Computed values

[r²SCAN] K8(O2)(PO4)2 (space group C2/m): unit-cell volume (40 atoms) = 698.8 Å³
[optB88-vdW+U] Zn₂Cd₂SeSTe₂ (space group P3m1): unit-cell volume = 226.0 Å³, number of atoms in the cell = 8
[PBEsol] Ge₃SSeTe (space group P3m1): unit-cell volume (6 atoms) = 134.3 Å³, volume per atom = 22.38 Å³
[r²SCAN+D3] Na2Ti6O13 (space group C2/m): unit-cell volume = 506.1 Å³, number of formula units Z = 2
[PBEsol] PbSnGe₂P₂As₂ (space group Cm): unit-cell volume = 681.7 Å³, number of atoms in the cell = 32
[SevenNet-l3i5 (machine-learned potential)] In₆SbPTe₄ (space group C2/m): unit-cell volume (Z = 2) = 689.3 Å³
[PBEsol] WCrCN (space group P3m1): unit-cell volume = 36.58 Å³, number of atoms in the cell = 4
[PBE] lutetium platinum silicide (LuPt₄Si₂) (space group P4₂/mnm): unit-cell volume = 232.0 Å³, number of formula units Z = 2
[rVV10] ordered ZrS₁.₅Se₀.₅ (space group Pm): unit-cell volume (6 atoms) = 143.3 Å³
[r²SCAN] Zr-Ti-In compound Zr₅TiIn₄ (space group P4/mmm): unit-cell volume = 217.4 Å³, number of formula units Z = 1
[r²SCAN] strontium tin germanide (Sr₆Sn₂Ge) (space group P6̄2m): unit-cell volume = 332.2 Å³, number of formula units Z = 1, volume per atom = 36.91 Å³
[r²SCAN+U] vanadium oxide (V₅O₁₂) (space group P2₁/c): unit-cell volume = 1000 Å³, number of atoms in the cell = 68